{"formula": "Ir2PdNiSi4", "sg": "Pm", "xc": "DFT-PBE", "cell volume (8 atoms) [Å³]": 114.0, "volume per atom [Å³]": 14.25}
{"formula": "CsBaRuO4", "sg": "P4/nmm", "xc": "DFT-r2SCAN", "cell volume (14 atoms) [Å³]": 231.1, "volume per atom [Å³]": 16.51}
{"formula": "Al4 Pt7 Y1", "sg": "I4/mmm, No. 139", "xc": "DFT-r2SCAN", "cell volume [Å³]": 368.4, "number of formula units Z": 2, "volume per atom [Å³]": 15.35}
{"formula": "Al2 Ba1 O6 Ti1", "sg": "I-42m, No. 121", "xc": "DFT-PBEsol", "cell volume [Å³]": 210.8, "number of atoms in the cell": 20}